{"formula": "Ni26Pt5AuSnGe30B", "sg": "Pm", "xc": "r²SCAN", "total spin moment per formula unit [μB]": 0.00}
{"formula": "BaPtSi", "sg": "P213", "xc": "r²SCAN", "total spin moment per formula unit [μB]": 0.00}